DFT results

crystal, space group, method, result
Ho2Cu(SO4)2(TeO3)2, "P-1, No. 2", r²SCAN, shear modulus G 37.4 GPa; Young's modulus of elasticity 93.3 GPa; Poisson coefficient 0.25; crystal density 5.62 g/cm3; bulk modulus 59.7 GPa; universal anisotropic index 0.66
ThPtH, "P21/m, No. 11", r²SCAN, reflectance at 450 nm 44 %; reflectance at 550 nm 44 %; reflectance at 633 nm 43 %; reflectance at 650 nm 43 %